BeZnSn2As4 in I-4 | GW (G0W0@r2SCAN) | theoretical Eg^dir 1.22 eV | quasiparticle residue at the top of the valence band 0.76 | CBM quasiparticle weight Z 0.77 | theoretical band gap with SOC 1.12 eV | theoretical minimum direct band gap with spin-orbit coupling 1.12 eV
PbHfS₃ in Pnma, calculated at 600 K | r2SCAN+rVV10 | median phonon mean free path for heat conduction 6.2 nm | κ-weighted median phonon speed 1.5 km/s | median phonon scattering time for heat-carrying modes 4.4 ps
K₂AuF in R-3m, same cell size and shape as Rb₂AuF | r²SCAN | average nearest-neighbor distance 3.019 Å | avg. NN distance at the K site (3 neighbors) 2.900 Å
Ag3GaSe3 in P21/c | r²SCAN | ΔHf -0.27 eV/atom